First-principles data

- IrF4 (iridium(IV) fluoride) [Fdd2]: HSE06 maximum absolute local magnetic moment on Ir (atomic-sphere integration) 0.48 Bohr magnetons, maximum absolute local magnetic moment on F (atomic-sphere integration) 0.10 Bohr magnetons
- CdF6LiPd [P42nm]: HSE06 maximum absolute local magnetic moment on Pd (atomic-sphere integration) 0.62 Bohr magnetons
- columbite cobalt(II) niobate: HSE06 maximum absolute local magnetic moment on Co (atomic-sphere integration) 2.63 Bohr magnetons
- CdCl4Cu [C2/c]: HSE06 maximum absolute local magnetic moment on Cu (atomic-sphere integration) 0.66 Bohr magnetons
- Mo3Se3I [R-3]: HSE06 maximum absolute local magnetic moment on Mo (atomic-sphere integration) 0.17 Bohr magnetons
- AmCa3Mn2O8 [P4mm]: HSE06 maximum absolute local magnetic moment on Am (atomic-sphere integration) 5.26 Bohr magnetons, maximum absolute local magnetic moment on Mn (atomic-sphere integration) 3.05 Bohr magnetons
- Br4INi [C2/c]: HSE06 maximum absolute local magnetic moment on Ni (atomic-sphere integration) 1.55 Bohr magnetons, maximum absolute local magnetic moment on I (atomic-sphere integration) 0.25 Bohr magnetons
- Ca2IrRhSb2 [Ibam]: HSE06 maximum absolute local magnetic moment on Rh (atomic-sphere integration) 0.33 Bohr magnetons
- O6PtRbTe [P312]: HSE06 maximum absolute local magnetic moment on Pt (atomic-sphere integration) 0.33 Bohr magnetons, maximum absolute local magnetic moment on O (atomic-sphere integration) 0.21 Bohr magnetons
- Co3(SeO3)3·H2O [P-1]: HSE06 maximum absolute local magnetic moment on Co (atomic-sphere integration) 2.63 Bohr magnetons
- CrFeO8V2 [C2/m]: HSE06 maximum absolute local magnetic moment on Fe (atomic-sphere integration) 3.97 Bohr magnetons, maximum absolute local magnetic moment on Cr (atomic-sphere integration) 2.37 Bohr magnetons
- Cl6Cu2LiPd [P1]: HSE06 maximum absolute local magnetic moment on Cu (atomic-sphere integration) 0.56 Bohr magnetons
- AgBr6CsLa [C2]: HSE06 maximum absolute local magnetic moment on Ag (atomic-sphere integration) 0.33 Bohr magnetons, maximum absolute local magnetic moment on Br (atomic-sphere integration) 0.14 Bohr magnetons
- MoNbS4 [Cmm2]: HSE06 maximum absolute local magnetic moment on Mo (atomic-sphere integration) 0.37 Bohr magnetons
- Br5K2U [Pnma]: HSE06 maximum absolute local magnetic moment on U (atomic-sphere integration) 2.79 Bohr magnetons
- Ac2FeInO6 [C2/m]: HSE06 maximum absolute local magnetic moment on Fe (atomic-sphere integration) 4.04 Bohr magnetons